Ag8Au2Pt [Immm, No. 71] by DFT-r2SCAN => hull distance 78 meV/atom, cohesive energy E_c 3.21 eV per atom, Fermi-level density of states 0.28 per eV per atom, band value of the electronic specific heat coefficient 7.2 mJ/(mol K²), density 12.26 g/cm3, formation energy with SOC 0.029 eV per atom
Cu4NiPdZn6 [I4/mmm, No. 139] by PBEsol+DMFT => electronic specific-heat coefficient γ 9.58 mJ/(mol K²)